{"formula": "TiZrGe", "sg": "P4/nmm", "xc": "r2SCAN+rVV10", "cell volume V [Å³]": 110.3, "number of formula units Z": 2}
{"formula": "NaS", "sg": "Cmce", "xc": "DFT (PBEsol)", "remark": "doubtful: it relaxed to a cell whose proportions differ from the given one's by over 8%", "cell volume [Å³]": 346.5, "number of atoms in the cell": 16, "volume per atom [Å³]": 21.66}
{"formula": "CaCu3Si4O12", "sg": "Im-3", "xc": "GAM", "volume of the unit cell (Z = 2) [Å³]": 348.5}
{"formula": "Zr5AuSn3", "sg": "P6_3/mcm", "xc": "r2SCAN meta-GGA", "unit cell volume [Å³]": 393.2, "number of formula units Z": 2, "volume per atom [Å³]": 21.85}
{"formula": "Sc4TlS2", "sg": "Cmcm", "xc": "r2SCAN+rVV10", "cell volume [Å³]": 570.9, "number of atoms in the cell": 28}
{"formula": "hafnium disulfide", "sg": "P6_3mc", "xc": "DFT (PBE)", "cell volume V (6 atoms) [Å³]": 160.4}
{"formula": "HfTi3Cr2Ir2", "sg": "I4mm", "xc": "MACE-MPA-0 (machine-learned potential)", "unit-cell volume [Å³]": 240.2, "number of formula units Z": 2}
{"formula": "zincblende Sn0.5Ge0.5", "xc": "DFT-LDA", "unit-cell volume (8 atoms) [Å³]": 221.2, "volume per atom [Å³]": 27.65}
{"formula": "ScZnInC2", "sg": "P-4m2", "xc": "DFT (PBE)", "volume of the conventional unit cell (5 atoms) [Å³]": 78.67, "volume per atom [Å³]": 15.73}
{"formula": "antiperovskite Fe3RhN", "xc": "r2SCAN meta-GGA", "conventional cell volume (5 atoms) [Å³]": 56.50}
{"formula": "SnHf2SiO8", "sg": "C2/m", "xc": "B3LYP", "volume of the conventional unit cell [Å³]": 273.7, "number of atoms in the cell": 24}
{"formula": "orthorhombic perovskite scandium aluminate", "xc": "r2SCAN0", "unit cell volume [Å³]": 182.4, "number of atoms in the cell": 20}